| formula | symmetry | case | theory | mean lattice thermal conductivity at 300 K by the Boltzmann equation in r2SCAN+U, with one element's mass changed [W/(m K)] | lattice thermal conductivity in its best direction at 300 K by the Boltzmann equation in r2SCAN+U, with one element's mass changed [W/(m K)] | lattice thermal conductivity in its worst direction at 300 K by the Boltzmann equation in r2SCAN+U, with one element's mass changed [W/(m K)] | ratio of the best direction's lattice thermal conductivity to the worst's at 300 K by the Boltzmann equation in r2SCAN+U, with one element's mass changed | mean lattice thermal conductivity with one isotope of each element at 300 K by the Boltzmann equation in r2SCAN+U, with one element's mass changed [W/(m K)] | mean width of the phonons, as a share of their frequency, at 300 K by the Boltzmann equation in r2SCAN+U, with one element's mass changed [%] |
|---|---|---|---|---|---|---|---|---|---|
| Cu3In2GaO6 | P6_3/mcm | temperature: 300, grain: 50, mass of: Ga, mass: 114.8 | Boltzmann equation in r2SCAN+U, with Ga's mass set to 114.8 | 16.01 | 16.71 | 14.60 | 1.14 | 16.23 | 1.46 |